Ta3MnRu2 (Cmmm) was studied in r2SCAN, where its distance to the convex hull equals 62 meV per atom, its E_coh equals 6.89 eV/atom, its density of states at the Fermi level equals 0.74 per eV per atom, its Sommerfeld parameter γ from the bare DOS at EF equals 10.44 mJ/(mol K²), its mass per unit volume equals 14.53 g cm⁻³ and its ΔEf with SOC equals -0.291 eV/atom.
Within r2SCAN, Lu2Ir3Si5 (Ibam) is found to have a distance to the convex hull of 0.0 meV per atom, an E_coh of 6.32 eV/atom, a density of states at the Fermi level of 0.31 per eV per atom, a Sommerfeld parameter γ from the bare DOS at EF of 7.2 mJ/(mol K²), a mass per unit volume of 10.99 g cm⁻³ and a ΔEf with SOC of -0.977 eV/atom.
Pt3Si (C2/m) was studied in r2SCAN, where its distance to the convex hull equals 46 meV per atom, its E_coh equals 5.96 eV/atom, its density of states at the Fermi level equals 0.16 per eV per atom, its Sommerfeld parameter γ from the bare DOS at EF equals 1.52 mJ/(mol K²), its mass per unit volume equals 17.1 g cm⁻³ and its ΔEf with SOC equals -0.495 eV/atom. Measurements on it find a density of 17.56 g/cm³ (α, low-temperature, GePt3 type). Measurements on Pt3Si (phase not stated) find a formation enthalpy of -211 kJ/mol (298 K).
Within r2SCAN+rVV10, La8Bi3As3 (C2) is found to have a distance to the convex hull of 53 meV per atom, an E_coh of 4.94 eV/atom, a density of states at the Fermi level of 0.80 per eV per atom, a Sommerfeld parameter γ from the bare DOS at EF of 26.3 mJ/(mol K²), a mass per unit volume of 7.56 g cm⁻³ and a ΔEf with SOC of -1.310 eV/atom.